DFT-HSE06 run on MgGeTeO6 (space group P-31c), Vac_Te (remark: further charges may be stable) finished: transition level above valence band (-1/-2) = 3.61 eV